Simulation summary

According to PBEsol, TiMo2RuC2 [Imm2] has a cell volume (12 atoms) of 142.8 Å³.
According to PET-OMAD-S (machine-learned potential), HgCd2S3 [#44] has a cell volume (Z = 2) of 299.0 Å³.
At the r2SCAN+rVV10+SOC level, Ga2InZnSr [#5] shows a cell volume (10 atoms) of 218.8 Å³.
According to PBEsol, La2Al [#123] has a cell volume (6 atoms) of 173.1 Å³.
At the r2SCANh level, Ta16ScBa7O48 [#162] shows a cell volume of 1096 Å³ and a number of atoms in the cell of 72.
According to r2SCAN+U, CrIn2O3 [#14] has a cell volume of 738.2 Å³, a number of atoms in the cell of 48 and a volume per atom of 15.38 Å³.
At the PBE+D3(BJ) level, LaOBiTe2 [P4/nmm] shows a cell volume of 286.1 Å³ and a number of atoms in the cell of 10.
According to r2SCAN+U, NaYVO4 [P-421m] has a cell volume (28 atoms) of 338.5 Å³.
At the r2SCAN level, Ga7MnAg8O8S8 [#1] shows a cell volume of 593.0 Å³ and a number of formula units Z of 1.
At the PBEsol level, Co4MoNbTi6 [#139] shows a cell volume (24 atoms) of 330.1 Å³ and a volume per atom of 13.76 Å³.
According to r2SCAN, SrCu2O3 [Pmmn] has a cell volume (12 atoms) of 158.3 Å³ and a volume per atom of 13.19 Å³.
At the r2SCAN level, Ir3Zn2Ge [P-3m1] shows a cell volume of 81.84 Å³, a number of atoms in the cell of 6 and a volume per atom of 13.64 Å³.